Computed values

ordered BiSbS<sub>1.5</sub>Te<sub>1.5</sub> [Pm] | HSE06+D3 | unit cell volume 300.9 Å³ | number of atoms in the cell 10
nitratine (sodium nitrate) | HSE06 | volume of the conventional unit cell (hexagonal axes, Z = 6) 381.0 Å³
Sr<sub>2</sub>Cu<sub>4</sub>SnSb<sub>3</sub> [P-4m2] | r2SCAN | volume of the unit cell (Z = 1) 222.7 Å³ | volume per atom 22.27 Å³
ordered Sn<sub>0.5</sub>Si<sub>0.5</sub>O<sub>2</sub> [Cmmm] | PBE | cell volume V 123.6 Å³ | number of atoms in the cell 12